Simulation summary

| Compound | Symmetry | Theory | Result |
|---|---|---|---|
| Pt3Y2La2 | I213 | r2SCAN | occupation n_5d per La atom 2.2; La 5d-band center vs. EF (occupied states) -2.80 eV; occupation n_4f per La atom 0.2; La 4f-band center vs. EF (occupied states) -2.57 eV; occupation n_4d per Y atom 1.8; Y 4d-band center vs. EF (occupied states) -2.62 eV |
| Rh4Ni3Fe2 | C2/m | r2SCAN | occupation n_3d per Fe atom 6.5; Fe 3d-band center vs. EF (occupied states) -3.40 eV; occupation n_3d per Ni atom 8.7; Ni 3d-band center vs. EF (occupied states) -2.13 eV; occupation n_4d per Rh atom 8.3; Rh 4d-band center vs. EF (occupied states) -2.90 eV |
| NaLaEuH6 | P3 | r2SCAN | occupation n_5d per La atom 1.9; DOS-weighted average of E − E_VBM over occupied La 5d states -4.04 eV; occupation n_4f per La atom 0.2; DOS-weighted average of E − E_VBM over occupied La 4f states -3.63 eV; occupation n_5d per Eu atom 1.5; DOS-weighted average of E − E_VBM over occupied Eu 5d states -3.88 eV |
| GaCu4Sr2Si3 | P-4m2 | r2SCAN | occupation n_3p per Si atom 3.5; Si 3p-band center vs. EF (occupied states) -2.74 eV |